Computed values

Formula, Space group, Theory, Remark, Result
Rb3CeP2Se8, P21/c, HSE06, -, calculated bandgap 2.37 eV
CeRu4B4, I41/acd, r2SCAN, -, enthalpy of formation -0.56 eV atom⁻¹
β-Al0.25Ga1.75O3/β-Al0.75In0.25GaO3 heterojunction (substrate: β-Al0.75In0.25GaO3(001)), -, a dielectric-dependent hybrid+SOC, this method failed a lab check: barrier for holes, ΔEv (β-Al0.25Ga1.75O3 relative to β-Al0.75In0.25GaO3) 0.011 eV
Ca3Mn2CmO8, P4mm, r2SCAN+U, -, average Bader volume of Ca 11.9 Å^3; average Bader volume of Mn 6.6 Å^3; average Bader volume of Cm 16.9 Å^3; average Bader volume of O 13.0 Å^3